rhombohedral MgSc₂ZrO₆ (R3, #146) by AM05 -> ΔHf -3.3 eV per atom
monoclinic GaSiTe₃ (C2/m, #12) by r2SCAN+D3(BJ) -> ΔHf -0.2 eV per atom
NaCrSi2O6 (C2/c) by r2SCAN meta-GGA -> ΔHf -2.8 eV per atom
monoclinic BaSr₂Au₃O₆ (C2/m, #12) by DFT (PBEsol) -> ΔHf -1.4 eV per atom
tetragonal MgMoPt₂ (P4/mmm, #123) by r2SCAN meta-GGA -> ΔHf -0.6 eV per atom
MoFeSn (F-43m) by r2SCAN meta-GGA -> ΔHf 0.2 eV per atom
tetragonal CoCd₄Zn₃Sn₈Sb₁₆ (I4̄, #82) by r2SCAN+rVV10 -> ΔHf 0.0 eV per atom
tetragonal BaPt₂P (I4₁/amd, #141) by r2SCAN+rVV10 -> ΔHf -1.0 eV per atom
cubic Pd₂HfGa (Fm3̄m, #225) by vdW-DF3-opt2 -> ΔHf -0.7 eV per atom
triclinic AuCuInGaTe₃Se (P1, #1) by DFT (PBEsol) -> ΔHf -0.2 eV per atom
tetragonal Ta₅Ge₃ (I4/mcm, #140) by HSE06, corrected for spin-orbit coupling -> ΔHf -0.5 eV per atom
Y2Cu2Au (C2/m) by r2SCAN meta-GGA -> ΔHf -0.5 eV per atom